First-principles data

[r2SCAN with spin–orbit coupling] N2 S1 Th2 (P-3m1, No. 164), conduction-band electrons: highest power factor over relaxation time (with a coefficient of at least 100 microvolt per K, 300 K) = 3.4 ×10¹⁰ W/(m K² s), highest power factor over relaxation time (with a coefficient of at least 100 microvolt per K, 600 K) = 12 ×10¹⁰ W/(m K² s)
[DFT-r2SCAN] Hf1 N2 Ti2 (Immm, No. 71): bulk modulus = 213 GPa
[DFT-HSE06] Ba2TbNbO6 (I4/m), holes: Seebeck coefficient at 900 K (doping 1e+18 per cm³) = 872 μV/K, Seebeck coefficient at 900 K (doping 1e+19 per cm³) = 674 μV/K, Seebeck coefficient at 900 K (doping 1e+20 per cm³) = 476 μV/K, Seebeck coefficient at 900 K (doping 1e+21 per cm³) = 278 μV/K
[r2SCAN+rVV10] cadmium polonide (F-43m, No. 216): reflectance (450 nm) = 34 %, reflectance (550 nm) = 39 %, reflectance (633 nm) = 34 %, reflectance (650 nm) = 33 %
[r2SCAN with HSE06 band edges] LiN3 (C2/m), S on N's site, site 4i at 0.38 0 0.26 (remark: further charges may be stable): transition level above valence band (+1/0) = 2.09 eV, transition level below conduction band (+1/0) = 2.93 eV, transition level above valence band (0/-1) = 2.70 eV, transition level below conduction band (0/-1) = 2.32 eV
[DFT-PBEsol] Ti2Ru3Al (P4/mmm): formation energy = -0.74 eV per atom
[r2SCAN+rVV10] As4 Cd1 Ga2 Sn1 (I-42m, No. 121): volume = 25.1 Å³ per atom
[DFT-r2SCAN] Ge3 Ni1 Sc3 (C2/m, No. 12): resistivity times mean free path along worst axis = 31.0 ×10⁻¹⁶ Ω m²
[DFT-HSE06] K1 La1 Te2 (R-3m, No. 166), H_i: transition level above valence band (+1/-1) = 1.10 eV, transition level below conduction band (+1/-1) = 1.11 eV
[N12] FePt2Zn (P4/mmm): magnetic moment = 0.84 μB per atom
[DFT-r2SCAN] Cu2S (P21): states at the Fermi level = 0.014 per eV per atom
[Boltzmann equation in the hybrid HSE06+D3] Ba1 Te2 Tl2 (R-3m, No. 166), temperature: 300: mean lattice thermal conductivity at 300 K by the Boltzmann equation in HSE06 = 0.92 W/(m K), lattice thermal conductivity in its worst direction at 300 K by the Boltzmann equation in HSE06 = 0.87 W/(m K), ratio of the best direction's lattice thermal conductivity to the worst's at 300 K by the Boltzmann equation in HSE06 = 1.16, mean width of the phonons, as a share of their frequency, at 300 K by the Boltzmann equation in HSE06 = 4.40 %, share of the lattice thermal conductivity that is tunnelling between modes at 300 K by the Boltzmann equation in HSE06 = 12.00 %